Computed values

Formula	Space group	System	Method	Remark	Result
olivine-type Mg2SnS4	-	chromium replacing tin	r2SCAN with HSE06 band edges	-	zero phonon line (hole capture at charge -1) 2.01 eV; relaxation energy (hole capture at charge -1) 0.58 eV; mean phonon energy (hole capture at charge -1) 36 meV; lower bound on the Huang Rhys factor (hole capture at charge -1) 16.2; classical barrier to nonradiative capture (hole capture at charge -1) 0.88 eV; emission peak if radiative (hole capture at charge -1) 1.43 eV
Ag2W2O7	P-1	chromium replacing tungsten, Wyckoff site 2i, x = 0.23, y = 0.25, z = 0.72	r2SCAN with HSE06 band edges	-	zero phonon line (hole capture at charge -1) 1.44 eV; relaxation energy (hole capture at charge -1) 0.46 eV; mean phonon energy (hole capture at charge -1) 69 meV; classical barrier to nonradiative capture (hole capture at charge -1) 0.52 eV; emission peak if radiative (hole capture at charge -1) 0.98 eV; emission width at 300 K (hole capture at charge -1) 0.45 eV
LiTlS	P4/nmm	Tl on Li's site	r2SCAN+rVV10 with HSE06 band edges	-	zero phonon line (hole capture at charge 0) 0.85 eV; relaxation energy (hole capture at charge 0) 0.61 eV; mean phonon energy (hole capture at charge 0) 19 meV; classical barrier to nonradiative capture (hole capture at charge 0) 0.02 eV
defect spinel Zn2Ti3O8	-	hydrogen interstitial	r2SCAN with HSE06 band edges	further charges may be stable	zero phonon line (hole capture at charge 0) 3.86 eV; relaxation energy (hole capture at charge 0) 0.77 eV; mean phonon energy (hole capture at charge 0) 75 meV; lower bound on the Huang Rhys factor (hole capture at charge 0) 10.2; classical barrier to nonradiative capture (hole capture at charge 0) 3.11 eV; emission peak if radiative (hole capture at charge 0) 3.09 eV
monoclinic CaGa2O4	-	oxygen monovacancy, 4e site (0.03, 0.53, 0.82)	r2SCAN with HSE06 band edges	further charges may be stable	zero phonon line (electron capture at charge +1) 2.61 eV; relaxation energy (electron capture at charge +1) 1.42 eV; mean phonon energy (electron capture at charge +1) 50 meV; lower bound on the Huang Rhys factor (electron capture at charge +1) 28.5; classical barrier to nonradiative capture (electron capture at charge +1) 0.25 eV; emission peak if radiative (electron capture at charge +1) 1.20 eV
BiInSe3	R3m	selenium antisite on the bismuth site	r2SCAN+rVV10 with HSE06 band edges	-	zero phonon line (hole capture at charge 0) 0.62 eV; relaxation energy (hole capture at charge 0) 0.49 eV; mean phonon energy (hole capture at charge 0) 9 meV; lower bound on the Huang Rhys factor (hole capture at charge 0) 53.7; classical barrier to nonradiative capture (hole capture at charge 0) 0.01 eV
InGeS3	P-31m	germanium monovacancy	r2SCAN+rVV10 with HSE06 band edges	further charges may be stable	zero phonon line (electron capture at charge +1) 1.13 eV; relaxation energy (electron capture at charge +1) 0.70 eV; mean phonon energy (electron capture at charge +1) 27 meV; classical barrier to nonradiative capture (electron capture at charge +1) 0.07 eV
Zn2SnSiP4	I-4	O on P's site	r2SCAN with HSE06 band edges	further charges may be stable	zero phonon line (hole capture at charge -1) 1.09 eV; relaxation energy (hole capture at charge -1) 0.45 eV; mean phonon energy (hole capture at charge -1) 23 meV; lower bound on the Huang Rhys factor (hole capture at charge -1) 19.8; classical barrier to nonradiative capture (hole capture at charge -1) 0.22 eV; emission peak if radiative (hole capture at charge -1) 0.64 eV
Ag3SbSe4	Pmn2_1	chromium replacing antimony	r2SCAN+rVV10 with HSE06 band edges	-	zero phonon line (hole capture at charge -1) 0.58 eV; relaxation energy (hole capture at charge -1) 0.07 eV; emission peak if radiative (hole capture at charge -1) 0.51 eV; emission width at 300 K (hole capture at charge -1) 0.14 eV
tetragonal rutile SnO2	-	palladium replacing tin	DD-RSH-CAM	-	zero phonon line (electron capture at charge +1) 2.65 eV; relaxation energy (electron capture at charge +1) 1.11 eV; mean phonon energy (electron capture at charge +1) 51 meV; lower bound on the Huang Rhys factor (electron capture at charge +1) 21.6; classical barrier to nonradiative capture (electron capture at charge +1) 0.54 eV; emission peak if radiative (electron capture at charge +1) 1.54 eV
xenotime YPO4	I41/amd	F on O's site	r2SCAN with HSE06 band edges	-	zero phonon line (hole capture at charge -1) 4.43 eV; relaxation energy (hole capture at charge -1) 2.08 eV; mean phonon energy (hole capture at charge -1) 69 meV; classical barrier to nonradiative capture (hole capture at charge -1) 0.67 eV; emission peak if radiative (hole capture at charge -1) 2.35 eV; emission width at 300 K (hole capture at charge -1) 0.96 eV
HgBeS2	Pna2_1	mercury monovacancy	r2SCAN with HSE06 band edges	further charges may be stable	zero phonon line (electron capture at charge -1) 1.78 eV; relaxation energy (electron capture at charge -1) 0.43 eV; mean phonon energy (electron capture at charge -1) 44 meV; classical barrier to nonradiative capture (electron capture at charge -1) 1.05 eV; emission peak if radiative (electron capture at charge -1) 1.35 eV; emission width at 300 K (electron capture at charge -1) 0.39 eV
GeS2	P42/nmc	Sb on Ge's site	r2SCAN+rVV10 with HSE06 band edges	-	zero phonon line (electron capture at charge +1) 1.14 eV; relaxation energy (electron capture at charge +1) 0.59 eV; mean phonon energy (electron capture at charge +1) 39 meV; classical barrier to nonradiative capture (electron capture at charge +1) 0.13 eV; emission peak if radiative (electron capture at charge +1) 0.55 eV; emission width at 300 K (electron capture at charge +1) 0.45 eV
Ca4Al2Si2O11	C2	phosphorus replacing silicon	r2SCAN with HSE06 band edges	-	zero phonon line (hole capture at charge -3) 4.94 eV; relaxation energy (hole capture at charge -3) 1.35 eV; mean phonon energy (hole capture at charge -3) 69 meV; lower bound on the Huang Rhys factor (hole capture at charge -3) 19.6; classical barrier to nonradiative capture (hole capture at charge -3) 2.39 eV; emission peak if radiative (hole capture at charge -3) 3.59 eV
orthorhombic Lu2Mo3O12	-	chlorine replacing oxygen, 8d: 0.17, 0.36, 0.21	r2SCAN with HSE06 band edges	-	zero phonon line (hole capture at charge 0) 3.94 eV; relaxation energy (hole capture at charge 0) 1.22 eV; mean phonon energy (hole capture at charge 0) 69 meV; classical barrier to nonradiative capture (hole capture at charge 0) 1.52 eV; emission peak if radiative (hole capture at charge 0) 2.72 eV; emission width at 300 K (hole capture at charge 0) 0.73 eV
AgAlSeS	Cc	fluorine replacing sulfur	r2SCAN with HSE06 band edges	-	zero phonon line (hole capture at charge -1) 1.43 eV; relaxation energy (hole capture at charge -1) 0.47 eV; mean phonon energy (hole capture at charge -1) 25 meV; lower bound on the Huang Rhys factor (hole capture at charge -1) 19.3; classical barrier to nonradiative capture (hole capture at charge -1) 0.48 eV; emission peak if radiative (hole capture at charge -1) 0.95 eV
Li2O	Fm-3m	sodium replacing lithium	r2SCAN with HSE06 band edges	-	zero phonon line (electron capture at charge +1) 5.92 eV; relaxation energy (electron capture at charge +1) 1.04 eV; mean phonon energy (electron capture at charge +1) 74 meV; lower bound on the Huang Rhys factor (electron capture at charge +1) 14.1; classical barrier to nonradiative capture (electron capture at charge +1) 5.72 eV; emission peak if radiative (electron capture at charge +1) 4.88 eV
RhSbS3	Pnma	rhodium antisite on the antimony site	r2SCAN with HSE06 band edges	-	zero phonon line (electron capture at charge 0) 0.65 eV; relaxation energy (electron capture at charge 0) 0.54 eV; mean phonon energy (electron capture at charge 0) 13 meV; classical barrier to nonradiative capture (electron capture at charge 0) 0.01 eV
Er2Ge2O7	P41212	Sb on Ge's site	r2SCAN with HSE06 band edges	-	zero phonon line (hole capture at charge -1) 3.55 eV; relaxation energy (hole capture at charge -1) 2.18 eV; emission peak if radiative (hole capture at charge -1) 1.36 eV; emission width at 300 K (hole capture at charge -1) 0.83 eV
MgZnS2	Pmc21	S vacancy, site 2a at 0 0.17 0.39	r2SCAN with HSE06 band edges	-	zero phonon line (hole capture at charge 0) 1.99 eV; relaxation energy (hole capture at charge 0) 1.23 eV; mean phonon energy (hole capture at charge 0) 20 meV; lower bound on the Huang Rhys factor (hole capture at charge 0) 60.5; classical barrier to nonradiative capture (hole capture at charge 0) 0.12 eV; emission peak if radiative (hole capture at charge 0) 0.76 eV
antipolar orthorhombic HfO2	-	scandium replacing hafnium	r2SCAN with HSE06 band edges	-	zero phonon line (electron capture at charge 0) 5.00 eV; relaxation energy (electron capture at charge 0) 1.13 eV; mean phonon energy (electron capture at charge 0) 52 meV; lower bound on the Huang Rhys factor (electron capture at charge 0) 21.8; classical barrier to nonradiative capture (electron capture at charge 0) 3.33 eV; emission peak if radiative (electron capture at charge 0) 3.87 eV
α-MgSO4	-	oxygen monovacancy, at (x, y, z) = (0.23, 0.46, 0.25), Wyckoff 8g	r2SCAN with HSE06 band edges	further charges may be stable	zero phonon line (electron capture at charge +1) 5.92 eV; relaxation energy (electron capture at charge +1) 1.95 eV; mean phonon energy (electron capture at charge +1) 93 meV; lower bound on the Huang Rhys factor (electron capture at charge +1) 20.9; classical barrier to nonradiative capture (electron capture at charge +1) 2.03 eV; emission peak if radiative (electron capture at charge +1) 3.97 eV
CaCrO4	I4_1/amd	lithium replacing calcium	r2SCAN with HSE06 band edges	further charges may be stable	zero phonon line (electron capture at charge 0) 2.46 eV; relaxation energy (electron capture at charge 0) 0.56 eV; mean phonon energy (electron capture at charge 0) 59 meV; lower bound on the Huang Rhys factor (electron capture at charge 0) 9.6; classical barrier to nonradiative capture (electron capture at charge 0) 1.59 eV; emission peak if radiative (electron capture at charge 0) 1.90 eV
Sr2SnS4	Ama2	sulfur antisite on the tin site	r2SCAN+rVV10 with HSE06 band edges	further charges may be stable	zero phonon line (hole capture at charge -2) 2.11 eV; relaxation energy (hole capture at charge -2) 0.72 eV; mean phonon energy (hole capture at charge -2) 21 meV; lower bound on the Huang Rhys factor (hole capture at charge -2) 34.6; classical barrier to nonradiative capture (hole capture at charge -2) 0.67 eV; emission peak if radiative (hole capture at charge -2) 1.39 eV